First-principles data

Li2PdF3Cl (space group Amm2) was studied in WC, where its cell volume V equals 194.5 Å³ and its number of formula units Z equals 2.
Within HSE06, rocksalt baria is found to have a cell volume of 169.2 Å³ and a number of atoms in the cell of 8.
Within PBE, InBBi2 (space group R3m) is found to have a unit cell volume (hexagonal axes, 12 atoms) of 336.1 Å³ and a volume per atom of 28.01 Å³.
Ga5AlN5Sb (space group P3m1) was studied in PET-OMat-S (machine-learned potential), where its unit cell volume equals 168.9 Å³ and its number of formula units Z equals 1.
Within r2SCAN+rVV10, ordered Sr0.5Ca0.5Bi (space group P-6m2) is found to have a volume of the conventional unit cell of 440.9 Å³ and a number of atoms in the cell of 12.
Within PBEsol, Si2GeS6 (space group Fdd2) is found to have a unit-cell volume (Z = 8) of 1855 Å³.
InGaSe2 (space group Pmn21) was studied in LDA, where its cell volume equals 181.5 Å³, its number of atoms in the cell equals 8 and its volume per atom equals 22.69 Å³.
K2Au4AsPSe8 (space group P222) was studied in SevenNet-l3i5 (machine-learned potential) (remark: doubtful: it relaxed to a cell whose proportions differ from the given one's by over 8%), where its unit cell volume (Z = 1) equals 484.2 Å³.
CaPt5 (space group P6/mmm) was studied in PBEsol, where its volume of the conventional unit cell (6 atoms) equals 107.3 Å³ and its volume per atom equals 17.88 Å³.
Within SevenNet-l3i5 (machine-learned potential), Ni5Si (space group C2/m) is found to have a unit-cell volume (12 atoms) of 128.9 Å³.
Within HSE06, Ag2InBSe4 (space group I-4) is found to have a volume of the conventional unit cell (Z = 2) of 376.1 Å³.
MnCu3 (space group Pm-3m) was studied in r2SCAN (remark: not the ground state), where its volume of the conventional unit cell equals 49.85 Å³ and its number of formula units Z equals 1.
PbSnSe2 (space group Cm) was studied in BEEF-vdW, where its cell volume V equals 252.0 Å³ and its number of atoms in the cell equals 8.
copper monoiodide (space group P4/nmm) was studied in PBE+D3(BJ), where its unit cell volume (4 atoms) equals 100.6 Å³.
HfTiGe (space group I4/mmm) was studied in HSE12s, where its cell volume V (12 atoms) equals 212.1 Å³ and its volume per atom equals 17.67 Å³.
indium monoarsenide (space group P4/mmm) was studied in PBEsol+D3(BJ), where its cell volume V (Z = 1) equals 44.00 Å³.
CuHgInTe3 (space group Cm) was studied in HSE06+D3, where its cell volume V (Z = 2) equals 364.6 Å³.
Rh3PbGe2 (space group P6/mmm) was studied in r2SCAN, where its volume of the conventional unit cell (Z = 1) equals 105.4 Å³.
Within CHGNet 0.3.0 (machine-learned potential), Sr2TiMoO6 (space group I4/m) is found to have a volume of the conventional unit cell of 256.8 Å³ and a number of atoms in the cell of 20.
Cs2NaGaI6 (space group Fm-3m) was studied in r2SCAN+rVV10, where its cell volume (40 atoms) equals 1624 Å³ and its volume per atom equals 40.59 Å³.
Ca3ZnCd3 (space group Imm2) was studied in PET-MAD-S 1.6 (machine-learned potential), where its unit-cell volume equals 376.5 Å³ and its number of atoms in the cell equals 14.
Y4SnPTe2 (space group Imma) was studied in PET-OMAD-S (machine-learned potential), where its cell volume V (Z = 4) equals 861.2 Å³.
Ti3P (space group Cmcm) was studied in PBEsol, where its unit cell volume (Z = 4) equals 240.3 Å³.
ordered Hf0.5Zr0.5N (space group P-6m2) was studied in PET-OMat-S (machine-learned potential), where its volume of the unit cell equals 47.75 Å³, its number of atoms in the cell equals 4 and its volume per atom equals 11.94 Å³.